Simulation summary

Within r²SCAN+rVV10 with HSE06 band edges, a H interstitial (Hᵢ) in Cd₄Se₃Te (No. 160) (growth conditions most conducive to defect formation) is found to have a formation energy (EF = Eg/2) of 1.70 eV.
Within r²SCAN+rVV10 with HSE06 band edges, a vacant Te site (Va_Te) in O₁₉Ta₆Te₂ (No. 176) (growth conditions most conducive to defect formation) is found to have a formation energy (EF = Eg/2) of 2.52 eV.